Calculated properties

| Compound | Space group | Case | Functional | Remark | Resistivity at 600 K by DMFT [μΩ cm] |
|---|---|---|---|---|---|
| Mn₄Al₃Si₅ | P4mm | double counting: fixed, bands: r2scan, kelvin: 600 | r2SCAN+DMFT at 600 K with a fixed double counting, paramagnetic, with an assumed rate for phonons | with mostly assumed scattering | 278 |